compound	space group	functional	remark	result
K2Mo2O7	P21/c	r²SCAN+rVV10	-	volume of the unit cell (22 atoms) 313.3 Å³
K (potassium)	No. 225	GGA-PBEsol	doubtful	volume of the unit cell (4 atoms) 283.7 Å³; volume per atom 70.92 Å³
CaMg₂Sb₂	No. 164	GGA-PBE	-	volume of the unit cell 144.4 Å³; number of atoms in the cell 5; volume per atom 28.87 Å³
VNbO5	P4/nmm	SevenNet-0+D3(BJ) (machine-learned potential)	doubtful: it relaxed to a cell whose proportions differ from the given one's by over 8%	volume of the unit cell 184.8 Å³; number of atoms in the cell 14
Ca₃Cd₂Ge₄	No. 12	WC	-	volume of the unit cell 411.2 Å³; number of formula units Z 2; volume per atom 22.85 Å³
La2CoZnN	P4/mmm	r2SCAN meta-GGA	-	volume of the unit cell (5 atoms) 102.0 Å³
CuPtBiS3	P212121	HSE06 hybrid DFT	-	volume of the unit cell 493.3 Å³; number of atoms in the cell 24
Au4Zn3	R-3m	r2SCAN meta-GGA	-	volume of the unit cell (hexagonal axes, 21 atoms) 353.4 Å³
Fe₄CoPd	No. 6	EAM (force field)	doubtful: it relaxed to a cell whose proportions differ from the given one's by over 8%	volume of the unit cell 72.11 Å³; number of formula units Z 1
SrCa₃Mg	No. 221	r2SCAN meta-GGA	-	volume of the unit cell 616.4 Å³; number of formula units Z 3; volume per atom 41.09 Å³
VNiAs₂	No. 62	r2SCAN meta-GGA	-	volume of the unit cell (16 atoms) 225.3 Å³; volume per atom 14.08 Å³
KLaZr₂O₆	No. 38	AM05	-	volume of the unit cell (20 atoms) 282.5 Å³
SrLa₅Ag₆	No. 65	MACE-MPA-0 (machine-learned potential)	-	volume of the unit cell (Z = 2) 681.1 Å³
AlNbMo₄	No. 164	OFR2	-	volume of the unit cell 94.01 Å³; number of atoms in the cell 6
Ru₃CuZn₄	No. 63	r2SCAN meta-GGA	-	volume of the unit cell (32 atoms) 423.3 Å³; volume per atom 13.23 Å³
BiSF	No. 194	r2SCAN meta-GGA	-	volume of the unit cell 260.4 Å³; number of formula units Z 4